DFT results

[r2SCAN] Dy14MgZrSe6S18 [C2] (remark: 4f moments left out): magnetic moment = 0.00 μB per atom
[r2SCAN] Rb3VO8C [No. 8] (remark: signs depend on the cell's orientation): electronic part of the linear electro-optic coefficient r51 = -1.15 pm/V, electronic part of the linear electro-optic coefficient r13 = -1.16 pm/V, electronic part of the linear electro-optic coefficient r11 = -1.14 pm/V, electronic part of the linear electro-optic coefficient r33 = -0.18 pm/V, electronic part of the linear electro-optic coefficient r31 = -0.97 pm/V, electronic part of the linear electro-optic coefficient r42 = -0.51 pm/V
[r²SCAN+rVV10] tetragonal YSi2(001) on a TaAs2(10-1) substrate, coincidence cell 4: work of separation per unit area = 1.31 J/m2, shortest film–substrate distance = 2.25 angstrom, interfacial contact potential = -0.475 eV
[HSE06] CuMg30NiO32 [P4/mmm]: theoretical band gap = 2.88 eV